## Mg12Sr (space group I4/mmm, tetragonal)
r2SCAN results
unscreened plasma energy of free electrons: 4.53 eV
least unscreened plasma energy over polarisations: 4.11 eV
lowest plasmon: 10.57 eV
plasmonic quality −ε1/ε2 at 633 nm: 1.9
sunlight absorbed by an opaque piece: 17 %
daylight through a 10 nm film: 25 %

## Ag6Al5 (space group P1, triclinic)
r2SCAN results
unscreened plasma energy of free electrons: 5.67 eV
least unscreened plasma energy over polarisations: 5.04 eV
lowest plasmon: 11.66 eV
plasmonic quality −ε1/ε2 at 633 nm: 1.1
sunlight absorbed by an opaque piece: 22 %
daylight through a 10 nm film: 21 %

## Pd3RhSb2 (space group Ibam, orthorhombic)
r2SCAN results
unscreened plasma energy of free electrons: 3.97 eV
least unscreened plasma energy over polarisations: 2.60 eV
lowest plasmon: 14.64 eV
plasmonic quality −ε1/ε2 at 633 nm: 0.27
sunlight absorbed by an opaque piece: 41 %
daylight through a 10 nm film: 27 %

## Pd2AgAs (space group Cmcm)
r2SCAN results
unscreened plasma energy of free electrons: 4.35 eV
least unscreened plasma energy over polarisations: 3.83 eV
plasmonic quality −ε1/ε2 at 633 nm: 0.22
sunlight absorbed by an opaque piece: 40 %
daylight through a 10 nm film: 30 %
width of hyperbolic range: 0.00 eV

## CuIn2Mg (space group Cmcm, orthorhombic)
r2SCAN results
unscreened plasma energy of free electrons: 6.36 eV
least unscreened plasma energy over polarisations: 5.39 eV
lowest plasmon: 11.95 eV
plasmonic quality −ε1/ε2 at 633 nm: 0.50
sunlight absorbed by an opaque piece: 26 %
daylight through a 10 nm film: 12 %

## Ac3NSn (space group Pm-3m, cubic)
r2SCAN+rVV10 results
unscreened plasma energy of free electrons: 4.51 eV
lowest plasmon: 6.75 eV
sunlight absorbed by an opaque piece: 48 %
daylight through a 10 nm film: 30 %
mean interband ε2 from 800 to 2500 nm: 17

## GaPt2Rh (space group Fmmm, orthorhombic)
r2SCAN results
unscreened plasma energy of free electrons: 3.52 eV
least unscreened plasma energy over polarisations: 3.26 eV
lowest plasmon: 22.06 eV
sunlight absorbed by an opaque piece: 36 %
daylight through a 10 nm film: 14 %
width of hyperbolic range: 0.00 eV

## Ga2GeMg8 (space group C2/m, monoclinic)
r2SCAN results
unscreened plasma energy of free electrons: 4.51 eV
least unscreened plasma energy over polarisations: 4.23 eV
lowest plasmon: 12.46 eV
plasmonic quality −ε1/ε2 at 633 nm: 0.28
sunlight absorbed by an opaque piece: 32 %
daylight through a 10 nm film: 12 %

## CuPt4Y (space group F-43m, cubic)
r2SCAN results
unscreened plasma energy of free electrons: 5.11 eV
sunlight absorbed by an opaque piece: 36 %
daylight through a 10 nm film: 18 %
mean interband ε2 from 800 to 2500 nm: 38

## AlAu4SrZn2 (space group R-3m, rhombohedral)
r2SCAN results
unscreened plasma energy of free electrons: 5.97 eV
least unscreened plasma energy over polarisations: 3.55 eV
lowest plasmon: 11.65 eV
plasmonic quality −ε1/ε2 at 633 nm: 0.39
sunlight absorbed by an opaque piece: 27 %
daylight through a 10 nm film: 21 %

## ErCo3B2 (space group P6/mmm)
r2SCAN results
unscreened plasma energy of free electrons: 3.52 eV
least unscreened plasma energy over polarisations: 2.71 eV
lowest plasmon: 13.86 eV
plasmonic quality −ε1/ε2 at 633 nm: 0.06
sunlight absorbed by an opaque piece: 44 %
daylight through a 10 nm film: 26 %

## Ag2Al2Ga (space group P-3m1, trigonal)
r2SCAN results
unscreened plasma energy of free electrons: 7.13 eV
least unscreened plasma energy over polarisations: 5.79 eV
lowest plasmon: 12.21 eV
plasmonic quality −ε1/ε2 at 633 nm: 1.5
sunlight absorbed by an opaque piece: 14 %
daylight through a 10 nm film: 13 %

## BiNiTe (space group Pmn21, orthorhombic)
r2SCAN results
unscreened plasma energy of free electrons: 4.30 eV
least unscreened plasma energy over polarisations: 4.01 eV
lowest plasmon: 17.06 eV
sunlight absorbed by an opaque piece: 40 %
daylight through a 10 nm film: 18 %
width of hyperbolic range: 0.00 eV

## CaIr5Sc4 (space group P4/mmm, tetragonal)
r2SCAN results
unscreened plasma energy of free electrons: 5.18 eV
least unscreened plasma energy over polarisations: 4.92 eV
lowest plasmon: 12.07 eV
plasmonic quality −ε1/ε2 at 633 nm: 1.0
sunlight absorbed by an opaque piece: 35 %
daylight through a 10 nm film: 44 %

## Au2Ho2In (space group P4/mbm, tetragonal)
r2SCAN results
unscreened plasma energy of free electrons: 4.08 eV
least unscreened plasma energy over polarisations: 3.09 eV
plasmonic quality −ε1/ε2 at 633 nm: 0.63
sunlight absorbed by an opaque piece: 38 %
daylight through a 10 nm film: 36 %
mean interband ε2 from 800 to 2500 nm: 39

## AlSbTi (space group I4/mmm, tetragonal)
r2SCAN results
unscreened plasma energy of free electrons: 3.81 eV
least unscreened plasma energy over polarisations: 2.03 eV
lowest plasmon: 16.88 eV
sunlight absorbed by an opaque piece: 49 %
daylight through a 10 nm film: 30 %
width of hyperbolic range: 0.00 eV